DFT results

## Mg3SeS2 in Cc
r2SCAN meta-GGA results
ε∞ (r2SCAN): 3.94

## SrSeO3 (strontium selenite) in Pnma
r2SCAN meta-GGA results
ε∞ (r2SCAN): 3.24

## La8Nb7VO32 in P2
r2SCAN meta-GGA results
ε∞ (r2SCAN): 4.45

## SrCu2O2 in I41/amd
r2SCAN meta-GGA results
ε∞ (r2SCAN): 5.53